TiTa3Os4Ir4Zn3Al (P-43m, #215); r2SCAN; unit cell volume (16 atoms): 234.2 Å³
Ti3CuRh2 (P4/mmm); PBEsol; unit cell volume (6 atoms): 85.74 Å³